First-principles data

Ga9Ni2Sr (P6/mmm) by r2SCAN meta-GGA → absorptive part of the interband relative permittivity at 0.5 eV 95, absorptive part of the interband relative permittivity at 0.75 eV 52, absorptive part of the interband relative permittivity at 1 eV 38, absorptive part of the interband relative permittivity at 1.25 eV 49, absorptive part of the interband relative permittivity at 1.5 eV 55, absorptive part of the interband relative permittivity at 2 eV 34